formula, space group, theory, remark, result
P-4m2 AlGaAs2(100) [zincblende (110)] on R-3m Ba3V2O8(01-12), -, r2SCAN+rVV10 with HSE06 band edges, -, hole barrier from AlGaAs2 into Ba3V2O8 3.97 eV; electron barrier from Ba3V2O8 into AlGaAs2 0.38 eV
Pr5Sb2Te2, P4/nmm, r2SCAN+rVV10, -, crystal density 6.85 g/cm3; signed distance to the hull of all other phases (positive above) 19 meV atom⁻¹; D(EF) 0.57 per eV per atom
YBO3 (yttrium borate), R-3c, HSE06+BSE, -, ground-state direct-exciton binding energy 0.915 eV; photon energy of the first optically allowed exciton resonance 6.165 eV; 589 nm reflectivity 9.199 %; n(589 nm) 1.871
HfSn3S5Se3, R3m, optB88-vdW, doubtful: it includes the strain energy of another functional's geometry, heat of formation -0.70 eV per atom